Calculated properties

PBEsol gives AgGa3As2Se2 [P-4m2] a cell volume V (8 atoms) of 188.5 Å³. r2SCAN gives TiSiC$_2$ [R3m, no. 160] a cell volume V (hexagonal axes, 24 atoms) of 281.0 Å³ and a volume per atom of 11.71 Å³. vdW-DF3-opt2 gives SrIrRhB$_2$ [I-4m2, no. 119] a cell volume V of 159.3 Å³ and a number of atoms in the cell of 10. LDA gives ordered Hg$_{0.5}$Cd$_{0.5}$S$_{0.75}$Se$_{0.25}$ [P3m1, no. 156] a cell volume V (8 atoms) of 203.2 Å³. PBE gives LiMgPdHg [F-43m, no. 216] a cell volume V (Z = 4) of 277.8 Å³ and a volume per atom of 17.36 Å³. HSE06 gives Cs$_2$NaSbBr$_6$ [Fm-3m, no. 225] a cell volume V of 1500 Å³ and a number of formula units Z of 4. r2SCAN gives Li$_2$NiO$_2$ [Immm, no. 71] a cell volume V (Z = 2) of 92.00 Å³ and a volume per atom of 9.200 Å³. PET-OMat-S+D3(BJ) (machine-learned potential) gives Li2PdBr6 [R-3] a cell volume V (hexagonal axes, Z = 3) of 653.4 Å³. PBEsol gives Ti2TaVN6 [P4mm] a cell volume V (10 atoms) of 141.0 Å³. r2SCAN+rVV10 predicts that Cs$_2$HgAlBr$_6$ [Fm-3m, no. 225] has a cell volume V of 1308 Å³ and a number of formula units Z of 4. PBEsol+D3(BJ) gives BeCd$_3$S$_4$ [P-43m, no. 215] a cell volume V of 168.6 Å³ and a number of formula units Z of 1. r2SCAN+rVV10 gives SrGeTeO$_6$ [P312, no. 149] a cell volume V of 120.1 Å³ and a number of atoms in the cell of 9. r2SCAN+rVV10 gives Ca$_2$VN$_3$ [Cmc2$_1$, no. 36] a cell volume V (Z = 4) of 310.8 Å³. r2SCAN+rVV10 predicts that Ba$_2$VN$_3$ [Cmce, no. 64] has a cell volume V of 873.1 Å³ and a number of formula units Z of 8. r2SCAN gives Sr$_2$Mo$_2$Ni$_{12}$Ga$_3$ [R3m, no. 160] a cell volume V (hexagonal axes) of 786.0 Å³ and a number of formula units Z of 3. PBEsol gives AgZn$_3$InSe$_5$ [P1, no. 1] a cell volume V of 483.9 Å³ and a number of atoms in the cell of 20. MACE-MPA-0 (machine-learned potential) predicts that TaNbMo$_2$Co$_8$ [P3m1, no. 156] has a cell volume V of 150.1 Å³ and a number of formula units Z of 1. r2SCAN gives RbBa$_2$Pt$_8$ [R3m, no. 160] a cell volume V (hexagonal axes) of 715.8 Å³ and a number of formula units Z of 3. r2SCAN gives cubic perovskite cesium niobate a cell volume V of 70.08 Å³ and a number of formula units Z of 1. r2SCAN gives TaOsIrSi [P6$_3$mc, no. 186] a cell volume V (Z = 2) of 122.6 Å³. r2SCAN+D4 gives SbAsN$_6$ [R3, no. 146] a cell volume V (hexagonal axes) of 279.4 Å³ and a number of atoms in the cell of 24. revPBE predicts that 2H-aluminum nitride has a cell volume V of 43.03 Å³ and a number of formula units Z of 2. PBE+D4 gives InGaNSb [Pm, no. 6] a cell volume V (Z = 2) of 174.3 Å³. PBEsol predicts that Li2ScInTe4 [Fdd2] has a cell volume V of 1635 Å³, a number of atoms in the cell of 64 and a volume per atom of 25.55 Å³.